DFT results

| Formula | Space group | Functional | Median energy of the optical transitions [eV] |
|---|---|---|---|
| Li2HgSiSe4 | Pmn21 | DFT (PBEsol) | 4.967 |